## MgTaNi2 in P4/mmm, No. 123
PET-OMat-S (machine-learned potential) results
remark: without LO-TO splitting
highest optical phonon frequency at Γ: 267 cm^-1